Calculated properties

BiMgSbSr2 [Cmc2_1, No. 36], Bi vacancy by r2SCAN+rVV10 with HSE06 band edges → zero-phonon line for hole capture in charge state 0 0.98 eV, reorganisation energy λ for hole capture by a centre of charge 0 0.23 eV, mean energy of the phonons coupled to hole capture by a centre of charge 0 19 meV, lower limit on the Huang–Rhys factor for hole capture by a center of charge 0 11.7, classical energy barrier for hole capture by multiphonon emission at charge 0 0.62 eV, PL band maximum ħω_max for radiative capture of a VBM hole in charge state 0 0.75 eV
Ag2LiPS4 [I-42m, No. 121], Ni-for-Li substitution by r2SCAN with HSE06 band edges (remark: further charges may be stable) → zero-phonon line for electron capture in charge state +1 2.06 eV, reorganisation energy λ for electron capture by a centre of charge +1 0.30 eV, mean phonon energy E_ph for capture of an electron by the +1 charge state 35 meV, Huang–Rhys factor S (lower bound, electron capture, q = +1) 8.6, classical barrier for nonradiative electron capture in the +1 charge state 2.56 eV, vertical emission energy for radiative electron capture by the +1 state 1.76 eV
C13H20N2O [P-1], O vacancy by r2SCAN+rVV10 with HSE06 band edges (remark: further charges may be stable) → zero-phonon line for hole capture in charge state -1 3.18 eV, reorganisation energy λ for hole capture by a centre of charge -1 0.54 eV, mean energy of the phonons coupled to hole capture by a centre of charge -1 137 meV, classical energy barrier for hole capture by multiphonon emission at charge -1 3.22 eV, PL band maximum ħω_max for radiative capture of a VBM hole in charge state -1 2.64 eV, luminescence band width at 300 K for capture of a hole by the defect with charge -1 0.64 eV
strontium aluminate (SrAl2O4) [P6_3, No. 173], Cr-for-Al substitution, site 6c at 0.02 0.34 0.31 by r2SCAN with HSE06 band edges → zero-phonon line for hole capture in charge state 0 3.54 eV, reorganisation energy λ for hole capture by a centre of charge 0 1.61 eV, mean energy of the phonons coupled to hole capture by a centre of charge 0 70 meV, lower limit on the Huang–Rhys factor for hole capture by a center of charge 0 22.9, classical energy barrier for hole capture by multiphonon emission at charge 0 0.58 eV, PL band maximum ħω_max for radiative capture of a VBM hole in charge state 0 1.93 eV
Zn4B6O13 [I-43m], Li on Zn's site by r2SCAN with HSE06 band edges (remark: further charges may be stable) → zero-phonon line for electron capture in charge state 0 3.87 eV, reorganisation energy λ for electron capture by a centre of charge 0 1.30 eV, mean phonon energy E_ph for capture of an electron by the 0 charge state 110 meV, Huang–Rhys factor S (lower bound, electron capture, q = 0) 11.8, classical barrier for nonradiative electron capture in the 0 charge state 1.27 eV, vertical emission energy for radiative electron capture by the 0 state 2.57 eV
tetragonal double perovskite barium yttrium tantalate, Y-on-Ba antisite defect by r2SCAN with HSE06 band edges (remark: further charges may be stable) → zero-phonon line for hole capture in charge state 0 4.66 eV, reorganisation energy λ for hole capture by a centre of charge 0 0.89 eV, mean energy of the phonons coupled to hole capture by a centre of charge 0 71 meV, lower limit on the Huang–Rhys factor for hole capture by a center of charge 0 12.4, classical energy barrier for hole capture by multiphonon emission at charge 0 4.01 eV, PL band maximum ħω_max for radiative capture of a VBM hole in charge state 0 3.77 eV
HZO (HfZrO4) [Cmmm, No. 65], Si-for-Zr substitution by r2SCAN with HSE06 band edges (remark: further charges may be stable) → zero-phonon line for electron capture in charge state +1 4.30 eV, reorganisation energy λ for electron capture by a centre of charge +1 1.30 eV, mean phonon energy E_ph for capture of an electron by the +1 charge state 55 meV, Huang–Rhys factor S (lower bound, electron capture, q = +1) 23.6, classical barrier for nonradiative electron capture in the +1 charge state 1.74 eV, vertical emission energy for radiative electron capture by the +1 state 3.01 eV
zircon-type scandium phosphate [I4_1/amd, No. 141], Sc self-interstitial by r2SCAN with HSE06 band edges → zero-phonon line for hole capture in charge state +2 3.68 eV, reorganisation energy λ for hole capture by a centre of charge +2 0.95 eV, mean energy of the phonons coupled to hole capture by a centre of charge +2 80 meV, classical energy barrier for hole capture by multiphonon emission at charge +2 1.95 eV, PL band maximum ħω_max for radiative capture of a VBM hole in charge state +2 2.73 eV, luminescence band width at 300 K for capture of a hole by the defect with charge +2 0.68 eV